Calculated properties

Calculations on non-crystalline AsSeS (atomic ratio As:Se:S = 5:68:27) with r²SCAN+rVV10 (remark: a learned potential made the glass; this method failed its lab check; its conductivities tend to be low) yield a thermal conductivity (Allen-Feldman, 600 K) of 0.128 W/(m·K). Calculations on non-crystalline SiBN:H (16 at.% Si, 36 at.% B, 27 at.% N and 21 at.% H, 2.786 g/cm3) with r²SCAN+rVV10 (remark: a learned potential made the glass; the glass is under strong stress; this method failed its lab check; its conductivities tend to be low) yield a thermal conductivity (Allen-Feldman, 100 K) of 0.439 W/(m·K), a thermal conductivity (Allen-Feldman, 150 K) of 0.724 W/(m·K), a thermal conductivity (Allen-Feldman, 200 K) of 0.956 W/(m·K), a thermal conductivity (Allen-Feldman, 250 K) of 1.14 W/(m·K), a thermal conductivity (Allen-Feldman, 400 K) of 1.47 W/(m·K) and a thermal conductivity (Allen-Feldman, 500 K) of 1.59 W/(m·K).